Calculated properties

r2SCAN+rVV10 with HSE06 band edges predicts that Pm-3m TaIr3(111) on Pbcm PbO(100) (remark: this method failed a lab check: a barrier's change between two metals on one substrate) has a barrier height ΦBn of 0.48 eV and a barrier height ΦBp of 2.42 eV.

r2SCAN with HSE06 band edges gives the Pd2As/4H-SiC (000-1) interface (remark: this method failed its lab check) a barrier height ΦBn of 0.85 eV and a barrier height ΦBp of 2.28 eV.

r2SCAN+rVV10 with HSE06 band edges gives the cubic YPd3 (110)/trigonal CaMg2N2 (10-11) contact (remark: this method failed a lab check: a barrier's change between two metals on one substrate) a barrier height ΦBn of 1.98 eV and a barrier height ΦBp of 1.33 eV.

r2SCAN+rVV10 with HSE06 band edges predicts that the orthorhombic Co2Si (001)/trigonal GeO2 (10-10) contact (remark: this method failed a lab check: a barrier's change between two metals on one substrate) has a barrier height ΦBn of 1.31 eV and a barrier height ΦBp of 4.12 eV.